Calculated properties

Crystal & Symmetry & Functional & Remark & Magnetic moment per formula unit [μB] \\
\hline
Ba1 Co1 O6 Sn1 W1 & F-43m, no. 216 & DFT (PBEsol) & another spin order may be lower & 3.0 \\
Ce5 Co1 La1 Sn2 & Amm2, no. 38 & DFT (PBEsol) & another spin order may be lower & 0.72 \\
Lu3CdO & Pm-3m & r2SCAN meta-GGA & - & 0.00 \\
SeO2 & Ama2 & r2SCAN+rVV10 & - & 0.00 \\
Si1 Sr2 & P-62m, no. 189 & DFT (PBE) & - & 0.00 \\
Cu2 Ge2 Tm1 & I4/mmm, no. 139 & r2SCAN meta-GGA & 4f moments left out & 0.00 \\
DyCoSi & P4/nmm & PBEsol+SOC & another spin order may be lower & 4.66 \\
Na3LuI6 & C2 & r2SCAN+rVV10 & - & 0.00 \\
C1 Fe2 Ge1 Th1 & Cmcm, no. 63 & DFT (PBEsol) & - & 0.00 \\
F3 Pb1 Rb1 & Pnma, no. 62 & DFT-LDA & - & 0.00 \\
double perovskite LiLa2MoO6 & - & HSE06 hybrid DFT & - & 1.0 \\
B19 TiPt & Pmma & vdW-DF2 & - & 0.00 \\
Sr3NdF9 & P4mm & r2SCAN meta-GGA & 4f moments left out & 0.00 \\
Ga1 N4 P1 Si1 & R3, no. 146 & r2SCAN meta-GGA & - & 0.00 \\
Cd4 In1 Li1 Mg1 S12 Zn5 & P2/m, no. 10 & r2SCAN+rVV10 & - & 0.00 \\
Co15 Fe2 Y2 & R-3m, no. 166 & r2SCAN meta-GGA & - & 30.45 \\
Gd3 O6 Y1 & Ia-3, no. 206 & HSE06 hybrid DFT & - & 0.00 \\
B1 Cu1 Nb2 S2 & P3m1, no. 156 & DFT (PBE) & - & 0.00 \\
B4 O7 Pb1 & Pmn21, no. 31 & r2SCAN meta-GGA & - & 0.00 \\
Ta2B2O7(C2O4) & Amm2 & r2SCAN+rVV10 & - & 0.00 \\
Cr1 Fe2 O5 & Cmcm, no. 63 & r2SCAN+U & - & 0.00 \\
Ag2 Cl4 I2 Re1 & I4/mmm, no. 139 & r2SCAN+rVV10 & - & 0.00 \\
Fe1 O6 Pb2 Ta1 & I4mm, no. 107 & r2SCAN+U & - & 0.00 \\
Lu2 O3 & Fddd, no. 70 & DFT (PBE) & - & 0.00 \\